SrCu2O2 (I41/amd) was studied in PBE, where its unit cell volume (20 atoms) equals 304.0 Å³.
Within PBE, FeCo9 (P-6m2) is found to have a unit cell volume (Z = 1) of 108.9 Å³.
Within r2SCAN, CdGeTeO6 (P312) is found to have a cell volume V (Z = 1) of 107.7 Å³ and a volume per atom of 11.97 Å³.
Within revTPSS, ScNbFe3Co (R3m) is found to have a unit-cell volume (hexagonal axes, 18 atoms) of 231.7 Å³ and a volume per atom of 12.87 Å³.